DFT results

Within r2SCAN+rVV10, cubic perovskite CsGeBr3 is found to have a unit cell volume (Z = 1) of 165.7 Å³. Within PET-OMAD-S (machine-learned potential), MgTiZr2C in #123 is found to have a conventional cell volume of 87.51 Å³ and a number of atoms in the cell of 5.